At the r²SCAN+rVV10 level, Y3HfSb5 (P63/mcm) shows a mean Bader basin volume (Y) of 16.6 Å³, a mean Bader basin volume (Hf) of 15.8 Å³ and a mean Bader basin volume (Sb) of 33.2 Å³.
At the r²SCAN level, CuAsF6 (copper(I) hexafluoroarsenate) (Fm-3m) shows a mean Bader basin volume (Cu) of 10.9 Å³, a mean Bader basin volume (As) of 5.7 Å³ and a mean Bader basin volume (F) of 15.0 Å³.